Simulation summary

crystal, symmetry, method, result, experimental value
CaSbO2I, "Cmcm, orthorhombic", r²SCAN shifted to the HSE06 gap, RI (long-wavelength limit) 2.19; electronic contribution to the dielectric constant 4.78; real part of the complex refractive index at 589 nm 2.27; Δn (long-wavelength limit) 0.095; birefringence (λ = 589 nm) 0.109; V-number 20, -
C8H12ClN3O, P-1, r²SCAN+rVV10 shifted to the HSE06 gap, RI (long-wavelength limit) 1.74; electronic contribution to the dielectric constant 3.02; real part of the complex refractive index at 589 nm 1.78; Δn (long-wavelength limit) 0.280; birefringence (λ = 589 nm) 0.314; V-number 27, -
VTl3Se4, "I-43m, cubic", r²SCAN+rVV10 shifted to the HSE06 gap, RI (long-wavelength limit) 2.96; electronic contribution to the dielectric constant 8.76; real part of the complex refractive index at 589 nm 3.52; direct-transition absorption onset at α = 1 × 10⁴ cm⁻¹ 2.30 eV; calculated absorption onset relative to the band gap 0.00 eV; direct-transition absorption onset at α = 10 × 10⁴ cm⁻¹ 2.65 eV, -
CaNiVO9P2, "Pnma, orthorhombic", r²SCAN+U shifted to the HSE06 gap, RI (long-wavelength limit) 1.78; electronic contribution to the dielectric constant 3.18; real part of the complex refractive index at 589 nm 1.81; Δn (long-wavelength limit) 0.072; birefringence (λ = 589 nm) 0.084; V-number 34, -
Cs5KH6, C2/m, r²SCAN+rVV10 shifted to the HSE06 gap, RI (long-wavelength limit) 1.69; electronic contribution to the dielectric constant 2.87; real part of the complex refractive index at 589 nm 1.75; Δn (long-wavelength limit) 0.001; birefringence (λ = 589 nm) 0.001; V-number 15, -
strontium sulphate (SrSO4), "Pnma, orthorhombic", r²SCAN shifted to the HSE06 gap, RI (long-wavelength limit) 1.61; electronic contribution to the dielectric constant 2.59; real part of the complex refractive index at 589 nm 1.62; Δn (long-wavelength limit) 0.016; birefringence (λ = 589 nm) 0.017; V-number 82, "refractive index 1.62 (celestite, at 589 nm), size of the birefringence 0.009 (celestite, single crystal, at 589 nm)"
CrAlFeO4, "C2/c, monoclinic", r²SCAN+U shifted to the HSE06 gap, RI (long-wavelength limit) 1.99; electronic contribution to the dielectric constant 3.97; real part of the complex refractive index at 589 nm 2.05; Δn (long-wavelength limit) 0.057; birefringence (λ = 589 nm) 0.072; V-number 20, -
Pu2CuCaO8, "Cmmm, orthorhombic", r²SCAN shifted to the HSE06 gap, RI (long-wavelength limit) 2.53; electronic contribution to the dielectric constant 6.39; real part of the complex refractive index at 589 nm 3.01; Δn (long-wavelength limit) 0.684; birefringence (λ = 589 nm) 1.342; direct-transition absorption onset at α = 1 × 10⁴ cm⁻¹ 2.24 eV, -
CdCaSrBr6, "P-31c, trigonal", r²SCAN+rVV10 shifted to the HSE06 gap, RI (long-wavelength limit) 1.82; electronic contribution to the dielectric constant 3.31; real part of the complex refractive index at 589 nm 1.86; Δn (long-wavelength limit) 0.013; birefringence (λ = 589 nm) 0.014; V-number 30, -
C22H18Cl2N2Pd, P-1, r²SCAN+rVV10 shifted to the HSE06 gap, RI (long-wavelength limit) 1.88; electronic contribution to the dielectric constant 3.54; real part of the complex refractive index at 589 nm 1.94; Δn (long-wavelength limit) 0.362; birefringence (λ = 589 nm) 0.413; V-number 20, -
Bi2InLiCs2, "Ibam, orthorhombic", r²SCAN+rVV10 shifted to the HSE06 gap, RI (long-wavelength limit) 3.13; electronic contribution to the dielectric constant 9.78; real part of the complex refractive index at 589 nm 3.79; Δn (long-wavelength limit) 0.359; birefringence (λ = 589 nm) 0.486; direct-transition absorption onset at α = 1 × 10⁴ cm⁻¹ 1.14 eV, -
CdScNpO6, P-31c, r²SCAN shifted to the HSE06 gap with spin–orbit coupling, RI (long-wavelength limit) 2.17; electronic contribution to the dielectric constant 4.72; real part of the complex refractive index at 589 nm 2.28; Δn (long-wavelength limit) 0.190; birefringence (λ = 589 nm) 0.217; direct-transition absorption onset at α = 1 × 10⁴ cm⁻¹ 2.73 eV, -
NiAc2CeO6, "C2/m, monoclinic", r²SCAN+U shifted to the HSE06 gap, RI (long-wavelength limit) 2.10; electronic contribution to the dielectric constant 4.40; real part of the complex refractive index at 589 nm 2.15; Δn (long-wavelength limit) 0.051; birefringence (λ = 589 nm) 0.055; V-number 30, -
M-Nb2O5, I4/mmm, r²SCAN shifted to the HSE06 gap, RI (long-wavelength limit) 2.15; electronic contribution to the dielectric constant 4.64; real part of the complex refractive index at 589 nm 2.23; Δn (long-wavelength limit) 0.018; birefringence (λ = 589 nm) 0.034; V-number 21, "Nb2O5 (B, C2/c): refractive index 2.64 (at 632.8 nm)"
Cd2SiF8, "C2/m, monoclinic", r²SCAN shifted to the HSE06 gap, RI (long-wavelength limit) 1.49; electronic contribution to the dielectric constant 2.21; real part of the complex refractive index at 589 nm 1.49; Δn (long-wavelength limit) 0.027; birefringence (λ = 589 nm) 0.029; V-number 87, -
RhCsTe2, "R-3m, rhombohedral", r²SCAN+rVV10 shifted to the HSE06 gap, RI (long-wavelength limit) 3.53; electronic contribution to the dielectric constant 12.5; real part of the complex refractive index at 589 nm 3.85; Δn (long-wavelength limit) 0.779; birefringence (λ = 589 nm) 0.823; direct-transition absorption onset at α = 1 × 10⁴ cm⁻¹ 1.21 eV, -